{"formula": "LiBa3CeMgCd4As7", "sg": "R3m, No. 160", "case": "U: 5, valence: 3", "xc": "r2SCAN+U, with Ce³⁺ and U = 5 eV", "r2SCAN+U energy of the highest occupied 4f state [eV]": -2.2, "position of the lowest unoccupied 4f level (r2SCAN+U) [eV]": 3.5}